Simulation summary

compound	space group	theory	result
MgZnO2	Pmc2_1, orthorhombic	r2SCAN meta-GGA	n_a 1.848; refractive index for light polarized along the b axis 1.822; n (E ∥ c) 1.852
Sr2TaN3	Cmc2_1, orthorhombic	r2SCAN meta-GGA	n_a 2.210; refractive index for light polarized along the b axis 2.198; n (E ∥ c) 2.216
KMgP3O9	P-6c2, hexagonal	r2SCAN meta-GGA	ordinary refractive index 1.536; n (E ∥ c) 1.522
Mo3Se2S4	P3m1	r2SCAN meta-GGA	ordinary refractive index 3.847; n (E ∥ c) 2.312